Simulation summary

formula  space group  method  remark  result
CuAgCoTi  No. 216  MACE-MPA-0 (machine-learned potential)  -  unit cell volume (16 atoms) 223.4 Å³
TaTi2Si3  No. 10  r2SCAN  -  unit cell volume (6 atoms) 87.98 Å³
NiZr2  No. 140  EAM (force field)  -  unit cell volume (12 atoms) 213.4 Å³
Ta3SbSe10  No. 99  MACE-MPA-0 (machine-learned potential)  -  unit cell volume 619.3 Å³; number of atoms in the cell 14
Zr2FePtSb2  I-42d  r2SCAN  -  unit cell volume 484.6 Å³; number of atoms in the cell 24
Hg6PAs  P-6m2  LDA  doubtful: it relaxed to a cell whose proportions differ from the given one's by over 8%  unit cell volume 156.3 Å³; number of formula units Z 1; volume per atom 19.54 Å³
Cd5TiK  No. 2  r2SCAN  -  unit cell volume (70 atoms) 1754 Å³; volume per atom 25.06 Å³
Ir2CoMgB  No. 123  HSE06  -  unit cell volume 62.98 Å³; number of atoms in the cell 5
Co3Sn2S2  R-3m  r2SCAN  -  unit cell volume (hexagonal axes) 323.8 Å³; number of atoms in the cell 21; volume per atom 15.42 Å³
Al4PAs2Sb  Pmm2  GFN1-xTB (tight binding)  -  unit cell volume 178.1 Å³; number of formula units Z 1
AlNiPt2  No. 123  HSE06  -  unit cell volume (Z = 1) 53.63 Å³; volume per atom 13.41 Å³
antiperovskite Sc3AlC  Pm-3m  r2SCAN+rVV10  -  unit cell volume 90.70 Å³; number of atoms in the cell 5
Nb3ZrO8  No. 21  PBE  -  unit cell volume 308.7 Å³; number of formula units Z 2; volume per atom 12.86 Å³
Mo2WB3  No. 63  r2SCAN+D4  -  unit cell volume 245.5 Å³; number of formula units Z 4
SnCo2Ge  No. 14  PET-OMat-S (machine-learned potential)  -  unit cell volume 240.1 Å³; number of formula units Z 4; volume per atom 15.00 Å³
Ru2P3  No. 194  PBE  -  unit cell volume 154.1 Å³; number of formula units Z 2
Gd2B  No. 166  r2SCAN  -  unit cell volume (hexagonal axes, Z = 3) 229.0 Å³; volume per atom 25.44 Å³
Sn5NiU  No. 123  PET-OMat-S (machine-learned potential)  -  unit cell volume (7 atoms) 164.2 Å³
In2CuAgTe4  No. 82  HSEsol  -  unit cell volume (16 atoms) 497.0 Å³; volume per atom 31.06 Å³
CuGdScO4  No. 63  MACE-MPA-0 (machine-learned potential)  -  unit cell volume 340.4 Å³; number of formula units Z 4; volume per atom 12.16 Å³
In2PdNi3  No. 187  MACE-MPA-0 (machine-learned potential)  -  unit cell volume 100.1 Å³; number of atoms in the cell 6
Ag4Ni  C2/m  r2SCAN  doubtful  unit cell volume (Z = 2) 159.3 Å³
Sc6GeAs5  C2/m  r2SCAN  -  unit cell volume 493.9 Å³; number of formula units Z 2
Ba2Sb  No. 139  PET-MAD-S 1.6 (machine-learned potential)  -  unit cell volume 513.7 Å³; number of atoms in the cell 12
Al8Ni2Rh4RuIr  No. 44  MACE-MPA-0 (machine-learned potential)  -  unit cell volume (32 atoms) 424.0 Å³
Zr4ZnC2Sb  P-6m2  r2SCAN  -  unit cell volume (8 atoms) 140.0 Å³
B1 lanthanum monosulfide  -  B3LYP  -  unit cell volume 210.5 Å³; number of atoms in the cell 8; volume per atom 26.31 Å³
3R-niobium disulfide  -  PBE+D3(BJ)  -  unit cell volume (hexagonal axes) 166.3 Å³; number of formula units Z 3; volume per atom 18.48 Å³
K2Nb2Si3O12  P213  r2SCAN  -  unit cell volume (76 atoms) 1050 Å³; volume per atom 13.81 Å³
Li2CdGeO4  Pc  r2SCAN  -  unit cell volume (16 atoms) 189.6 Å³
Pt2PdRuSi4  Pm  PET-OMat-S (machine-learned potential)  -  unit cell volume (8 atoms) 119.0 Å³
Rh4Ce4Si3  No. 15  r2SCAN  -  unit cell volume (Z = 4) 871.6 Å³; volume per atom 19.81 Å³